Calculated properties

[DFT (r2SCAN)] YAg2F5 (Pnma): effective hole mass parallel to b = 2.8 m0, hole mass along the a-axis = 24 m0
[DFT (r2SCAN)] Fr3Y(AsO4)2 (P-3m1): effective hole mass parallel to the ab plane = 8.8 m0, hole mass parallel to the c-axis = 4.1 m0
[DFT (r2SCAN)] YP3O9 (yttrium polyphosphate) (C2221): effective hole mass parallel to b = 1.8 m0, hole mass along the a-axis = 3.1 m0
[r2SCAN+rVV10] C14H11N3S (C2): effective hole mass parallel to b = 25 m0, hole band mass in a direction inclined at 11° to [100] = 32 m0